## Ti₄Ba₃O₉ (C2)
r2SCAN+U results
volume of the conventional unit cell (Z = 2): 433.0 Å³

## AlGa₄AsSb₄ (R3m)
PET-OMAD-S (machine-learned potential) results
volume of the conventional unit cell (hexagonal axes, 30 atoms): 824.3 Å³
volume per atom: 27.48 Å³

## Zn₄CdSe₅ (R3m)
HISS results
volume of the conventional unit cell (hexagonal axes, 30 atoms): 713.8 Å³
volume per atom: 23.79 Å³

## Ba2Ca3Al5Si5 (P-6m2)
r²SCAN results
volume of the conventional unit cell: 364.9 Å³
number of atoms in the cell: 15

## KZn4P3 (R-3m)
MACE-MPA-0 (machine-learned potential) results
volume of the conventional unit cell (hexagonal axes): 495.6 Å³
number of formula units Z: 3

## Mg4Ni2SiO8 (I4/mmm)
HSE results
volume of the conventional unit cell (30 atoms): 284.1 Å³
volume per atom: 9.470 Å³

## CaSn(BO3)2 (R-3)
r²SCAN results
volume of the conventional unit cell (hexagonal axes): 330.3 Å³
number of atoms in the cell: 30

## La2Y2Sn3Si (Amm2)
r²SCAN results
volume of the conventional unit cell: 456.8 Å³
number of formula units Z: 2
volume per atom: 28.55 Å³

## TaWMo4Al2 (R-3m)
PET-MAD-S 1.6 (machine-learned potential) results
volume of the conventional unit cell (hexagonal axes): 377.1 Å³
number of formula units Z: 3

## IrCu (Fddd)
PET-OMat-S (machine-learned potential) results
volume of the conventional unit cell (16 atoms): 212.7 Å³
volume per atom: 13.29 Å³

## CdSb₂F₁₂ (P1̄)
r2SCAN+rVV10 results
volume of the conventional unit cell (15 atoms): 206.4 Å³

## ZnSc₂Mg (P4mm)
GGA-PBEsol results
volume of the conventional unit cell: 82.02 Å³
number of formula units Z: 1

## Ca₃Si₄ (P4̄m2)
r²SCAN results
volume of the conventional unit cell (7 atoms): 154.3 Å³

## Rb2LiYCl6 (I4/m)
r2SCAN+rVV10 results
volume of the conventional unit cell: 537.0 Å³
number of formula units Z: 2

## Cd₂Si₂BiAs₃ (C2)
HSE results
volume of the conventional unit cell (Z = 2): 417.0 Å³

## ZrScSr₂O₆ (P2₁/c)
r²SCAN results
volume of the conventional unit cell: 276.2 Å³
number of formula units Z: 2